## MnPdCu2 (P4/mmm)
r²SCAN results
free-carrier plasma frequency: 5.49 eV
rms electron group velocity at EF: 8.33 ×10⁵ m/s
bulk resistivity × electron mean free path: 14.7 ×10⁻¹⁶ Ω m²
ωp,min: 5.36 eV
highest plasma frequency ωp in any direction: 5.56 eV
best-axis ρλ: 13.6 ×10⁻¹⁶ Ω m²

## Co1 Mg1 Sb1 (P4/nmm)
r²SCAN results
free-carrier plasma frequency: 3.03 eV
rms electron group velocity at EF: 3.83 ×10⁵ m/s
bulk resistivity × electron mean free path: 21.4 ×10⁻¹⁶ Ω m²
ωp,min: 1.42 eV
highest plasma frequency ωp in any direction: 3.57 eV
best-axis ρλ: 15.9 ×10⁻¹⁶ Ω m²

## Al1 Ba2 Sb2 (Ibam)
r2SCAN+rVV10 results
free-carrier plasma frequency: 2.28 eV
rms electron group velocity at EF: 3.57 ×10⁵ m/s
bulk resistivity × electron mean free path: 36.5 ×10⁻¹⁶ Ω m²
ωp,min: 2.03 eV
highest plasma frequency ωp in any direction: 2.61 eV
best-axis ρλ: 34.2 ×10⁻¹⁶ Ω m²

## Al1 Cu1 Ni1 Y1 (R3m)
r²SCAN results
free-carrier plasma frequency: 5.47 eV
rms electron group velocity at EF: 5.85 ×10⁵ m/s
bulk resistivity × electron mean free path: 10.5 ×10⁻¹⁶ Ω m²
ωp,min: 4.21 eV
highest plasma frequency ωp in any direction: 6.00 eV
best-axis ρλ: 9.04 ×10⁻¹⁶ Ω m²

## Ba2 Bi3 Ca1 Pt4 (P-4m2)
r2SCAN+rVV10 results
free-carrier plasma frequency: 3.21 eV
rms electron group velocity at EF: 4.83 ×10⁵ m/s
bulk resistivity × electron mean free path: 23.9 ×10⁻¹⁶ Ω m²
ωp,min: 1.97 eV
highest plasma frequency ωp in any direction: 3.67 eV
best-axis ρλ: 18.2 ×10⁻¹⁶ Ω m²

## B4 Ni2 Ta1 (Immm)
r²SCAN results
free-carrier plasma frequency: 4.16 eV
rms electron group velocity at EF: 3.88 ×10⁵ m/s
bulk resistivity × electron mean free path: 12.1 ×10⁻¹⁶ Ω m²
ωp,min: 2.74 eV
highest plasma frequency ωp in any direction: 5.11 eV
best-axis ρλ: 7.87 ×10⁻¹⁶ Ω m²

## CaLa8Ir4 (C2/m)
r²SCAN results
free-carrier plasma frequency: 1.88 eV
rms electron group velocity at EF: 2.48 ×10⁵ m/s
bulk resistivity × electron mean free path: 37.4 ×10⁻¹⁶ Ω m²
ωp,min: 1.68 eV
highest plasma frequency ωp in any direction: 2.08 eV
best-axis ρλ: 32.2 ×10⁻¹⁶ Ω m²

## Au1 Cu2 Si1 (Pmm2)
r²SCAN results
free-carrier plasma frequency: 7.27 eV
rms electron group velocity at EF: 9.94 ×10⁵ m/s
bulk resistivity × electron mean free path: 9.52 ×10⁻¹⁶ Ω m²
ωp,min: 7.07 eV
highest plasma frequency ωp in any direction: 7.62 eV
best-axis ρλ: 8.94 ×10⁻¹⁶ Ω m²

## Ir1 Rh2 Ta1 (P4/mmm)
r²SCAN results
free-carrier plasma frequency: 5.54 eV
rms electron group velocity at EF: 6.62 ×10⁵ m/s
bulk resistivity × electron mean free path: 11.1 ×10⁻¹⁶ Ω m²
ωp,min: 5.45 eV
highest plasma frequency ωp in any direction: 5.71 eV
best-axis ρλ: 10.5 ×10⁻¹⁶ Ω m²

## Co1 S4 Ti2 (Fd-3m)
r²SCAN results
free-carrier plasma frequency: 1.35 eV
rms electron group velocity at EF: 1.64 ×10⁵ m/s
bulk resistivity × electron mean free path: 50.9 ×10⁻¹⁶ Ω m²
transport spin polarisation: -98 %

## B6 Ba7 Fe1 O18 (R-3)
r2SCAN+U results
free-carrier plasma frequency: 0.45 eV
rms electron group velocity at EF: 0.51 ×10⁵ m/s
bulk resistivity × electron mean free path: 132 ×10⁻¹⁶ Ω m²
ωp,min: 0.40 eV
highest plasma frequency ωp in any direction: 0.48 eV
best-axis ρλ: 120 ×10⁻¹⁶ Ω m²

## Ba1 Mg4 Si2 (Cmmm)
r²SCAN results
free-carrier plasma frequency: 3.96 eV
rms electron group velocity at EF: 7.22 ×10⁵ m/s
bulk resistivity × electron mean free path: 23.7 ×10⁻¹⁶ Ω m²
ωp,min: 3.42 eV
highest plasma frequency ωp in any direction: 4.67 eV
best-axis ρλ: 17.8 ×10⁻¹⁶ Ω m²

## Ag2 Al3 Ca2 (C2/m)
r²SCAN results
free-carrier plasma frequency: 4.56 eV
rms electron group velocity at EF: 6.44 ×10⁵ m/s
bulk resistivity × electron mean free path: 16.7 ×10⁻¹⁶ Ω m²
ωp,min: 4.29 eV
highest plasma frequency ωp in any direction: 4.84 eV
best-axis ρλ: 15.0 ×10⁻¹⁶ Ω m²

## CrV3S6 (P-1)
r²SCAN results
free-carrier plasma frequency: 0.87 eV
rms electron group velocity at EF: 1.48 ×10⁵ m/s
bulk resistivity × electron mean free path: 102 ×10⁻¹⁶ Ω m²
ωp,min: 0.68 eV
highest plasma frequency ωp in any direction: 1.01 eV
best-axis ρλ: 80.4 ×10⁻¹⁶ Ω m²

## Al2 Mg1 Ti1 (P4/mmm)
r²SCAN results
free-carrier plasma frequency: 3.03 eV
rms electron group velocity at EF: 4.80 ×10⁵ m/s
bulk resistivity × electron mean free path: 27.8 ×10⁻¹⁶ Ω m²
ωp,min: 2.66 eV
highest plasma frequency ωp in any direction: 3.65 eV
best-axis ρλ: 19.5 ×10⁻¹⁶ Ω m²

## Ca3Ir2Si3 (Pnma)
r²SCAN results
free-carrier plasma frequency: 1.78 eV
rms electron group velocity at EF: 2.15 ×10⁵ m/s
bulk resistivity × electron mean free path: 36.4 ×10⁻¹⁶ Ω m²
ωp,min: 1.41 eV
highest plasma frequency ωp in any direction: 2.20 eV
best-axis ρλ: 27.0 ×10⁻¹⁶ Ω m²

## S2 Sc3 Se1 (Immm)
r²SCAN results
free-carrier plasma frequency: 5.14 eV
rms electron group velocity at EF: 6.00 ×10⁵ m/s
bulk resistivity × electron mean free path: 11.9 ×10⁻¹⁶ Ω m²
ωp,min: 3.72 eV
highest plasma frequency ωp in any direction: 6.15 eV
best-axis ρλ: 8.82 ×10⁻¹⁶ Ω m²

## Cu2 Zn10 Zr1 (Fmmm)
r²SCAN results
free-carrier plasma frequency: 5.06 eV
rms electron group velocity at EF: 7.59 ×10⁵ m/s
bulk resistivity × electron mean free path: 15.6 ×10⁻¹⁶ Ω m²
ωp,min: 4.48 eV
highest plasma frequency ωp in any direction: 5.98 eV
best-axis ρλ: 11.8 ×10⁻¹⁶ Ω m²

## Sc6CoRu (I4/mmm)
r²SCAN results
free-carrier plasma frequency: 2.55 eV
rms electron group velocity at EF: 2.86 ×10⁵ m/s
bulk resistivity × electron mean free path: 24.2 ×10⁻¹⁶ Ω m²
ωp,min: 2.15 eV
highest plasma frequency ωp in any direction: 2.72 eV
best-axis ρλ: 21.6 ×10⁻¹⁶ Ω m²

## Ag3 Mn4 O12 Sr1 (Im-3)
r2SCAN+U results
free-carrier plasma frequency: 2.90 eV
rms electron group velocity at EF: 4.23 ×10⁵ m/s
bulk resistivity × electron mean free path: 27.1 ×10⁻¹⁶ Ω m²
transport spin polarisation: 91 %

## L21 Au2HfIn
r²SCAN results
free-carrier plasma frequency: 5.80 eV
rms electron group velocity at EF: 9.60 ×10⁵ m/s
bulk resistivity × electron mean free path: 14.1 ×10⁻¹⁶ Ω m²

## As1 Ba1 Mn2 N2 (P-1)
r²SCAN results
free-carrier plasma frequency: 0.44 eV
rms electron group velocity at EF: 1.54 ×10⁵ m/s
bulk resistivity × electron mean free path: 427 ×10⁻¹⁶ Ω m²
ωp,min: 0.14 eV
highest plasma frequency ωp in any direction: 0.73 eV
best-axis ρλ: 168 ×10⁻¹⁶ Ω m²

## Ca2Ag2Au15 (R-3m)
r²SCAN results
free-carrier plasma frequency: 5.07 eV
rms electron group velocity at EF: 8.52 ×10⁵ m/s
bulk resistivity × electron mean free path: 17.2 ×10⁻¹⁶ Ω m²
ωp,min: 4.65 eV
highest plasma frequency ωp in any direction: 5.82 eV
best-axis ρλ: 13.6 ×10⁻¹⁶ Ω m²

## Mg6 Ni2 Sn1 (Immm)
r²SCAN results
free-carrier plasma frequency: 3.74 eV
rms electron group velocity at EF: 4.84 ×10⁵ m/s
bulk resistivity × electron mean free path: 18.6 ×10⁻¹⁶ Ω m²
ωp,min: 3.51 eV
highest plasma frequency ωp in any direction: 3.97 eV
best-axis ρλ: 17.3 ×10⁻¹⁶ Ω m²

## Nb7 Zr1 (R-3m)
r²SCAN results
free-carrier plasma frequency: 6.95 eV
rms electron group velocity at EF: 4.71 ×10⁵ m/s
bulk resistivity × electron mean free path: 5.19 ×10⁻¹⁶ Ω m²
ωp,min: 6.90 eV
highest plasma frequency ωp in any direction: 6.97 eV
best-axis ρλ: 5.16 ×10⁻¹⁶ Ω m²

## Ge2 La5 Ru1 (Pbam)
r²SCAN results
free-carrier plasma frequency: 2.07 eV
rms electron group velocity at EF: 2.32 ×10⁵ m/s
bulk resistivity × electron mean free path: 29.0 ×10⁻¹⁶ Ω m²
ωp,min: 1.92 eV
highest plasma frequency ωp in any direction: 2.29 eV
best-axis ρλ: 23.4 ×10⁻¹⁶ Ω m²

## Rh4 Sc1 Y3 (P4/mmm)
r²SCAN results
free-carrier plasma frequency: 4.57 eV
rms electron group velocity at EF: 6.16 ×10⁵ m/s
bulk resistivity × electron mean free path: 15.7 ×10⁻¹⁶ Ω m²
ωp,min: 4.37 eV
highest plasma frequency ωp in any direction: 4.96 eV
best-axis ρλ: 13.9 ×10⁻¹⁶ Ω m²

## Co7 Cr1 (P-6m2)
r²SCAN results
free-carrier plasma frequency: 4.31 eV
rms electron group velocity at EF: 3.06 ×10⁵ m/s
bulk resistivity × electron mean free path: 9.68 ×10⁻¹⁶ Ω m²
ωp,min: 3.50 eV
highest plasma frequency ωp in any direction: 5.60 eV
best-axis ρλ: 5.62 ×10⁻¹⁶ Ω m²

## FeCoPt6 (P4/mmm)
r²SCAN results
free-carrier plasma frequency: 4.33 eV
rms electron group velocity at EF: 3.55 ×10⁵ m/s
bulk resistivity × electron mean free path: 10.3 ×10⁻¹⁶ Ω m²
ωp,min: 4.30 eV
highest plasma frequency ωp in any direction: 4.39 eV
best-axis ρλ: 9.90 ×10⁻¹⁶ Ω m²

## Ca2 Ga4 Ni3 (Fmmm)
r²SCAN results
free-carrier plasma frequency: 3.55 eV
rms electron group velocity at EF: 3.98 ×10⁵ m/s
bulk resistivity × electron mean free path: 17.4 ×10⁻¹⁶ Ω m²
ωp,min: 2.96 eV
highest plasma frequency ωp in any direction: 4.46 eV
best-axis ρλ: 12.9 ×10⁻¹⁶ Ω m²

## BaPd4F12 (Im-3m)
r²SCAN results
free-carrier plasma frequency: 2.18 eV
rms electron group velocity at EF: 4.52 ×10⁵ m/s
bulk resistivity × electron mean free path: 50.3 ×10⁻¹⁶ Ω m²

## Ru3 Sc1 Zr2 (P-3m1)
r²SCAN results
free-carrier plasma frequency: 5.07 eV
rms electron group velocity at EF: 7.65 ×10⁵ m/s
bulk resistivity × electron mean free path: 15.2 ×10⁻¹⁶ Ω m²
ωp,min: 4.86 eV
highest plasma frequency ωp in any direction: 5.17 eV
best-axis ρλ: 14.7 ×10⁻¹⁶ Ω m²